Computed values

| formula | symmetry | method | result |
|---|---|---|---|
| Y2GeP | Cmcm | r²SCAN | field gradient Vzz (Ge) -13.1 ×10²¹ V/m²; field gradient's asymmetry (Ge) 0.19; quadrupole coupling size (Ge) 61.9 MHz; highest NQR line (Ge) 10.3 MHz; field gradient Vzz (P) -1.70 ×10²¹ V/m²; field gradient's asymmetry (P) 0.23 |
| Ba$_{2}$BiSbO$_{6}$(10$\bar{1}$4) (R$\bar{3}$)/AlSb(110) (F$\bar{4}$3m) heterojunction | - | r2SCAN+rVV10 with HSE06 band edges | valence offset (film less substrate) -1.14 eV |